Crystal, Space group, System, Method, Result
PbIn2CaBr6, #146, "+3% strain along the [0001] axis, no transverse cell relaxation", r2SCAN, static ε_r 18.0
AlZnAuTi, #47, -, PBEsol, "density of states N(E) averaged over approximately E_F ± 0.2 eV 0.549 states/eV per atom; mean magnitude of the group velocity on the Fermi surface 4.471 10⁵ m/s; Hill shear modulus 63.77 GPa; modulus of elasticity (Hill average) 165.3 GPa; Voigt-Reuss-Hill Poisson ratio ν_VRH 0.296; speed of sound (longitudinal, polycrystalline) 4.914 km s⁻¹"
Sc2CaO4, #62, "V_Ca[0] defect, Ca-rich growth conditions", r2SCAN, defect formation energy without geometry optimisation 10.48 eV
Mn2WO5, C2/c, -, r²SCAN+U, calculated electronic band gap 1.88 eV